Calculated properties

Task: estimate the r²SCAN+rVV10 result for Rb2Se [Pnma].
Answer: hole mass (along b) 1.5 m_e, hole mass (along c) 5.2 m_e and hole mass (along a) 7.7 m_e